Calculated properties

According to r2SCAN+rVV10, glassy silicon aluminum boron oxide (Si<sub>0.81</sub>Al<sub>0.12</sub>B<sub>0.07</sub>O<sub>1.905</sub>) (remark: a learned potential made the glass; the cells have voids; this method failed its lab check; its conductivities tend to be low) has a harmonic Allen-Feldman heat conductivity at 300 K of 0.891 W/m·K and a thermal diffusivity at 300 K of 0.544 mm²/s.
At the r²SCAN level, monoclinic La₂MnAlS₆ [#14] shows an asymptotic Curie temperature of -9.8 K.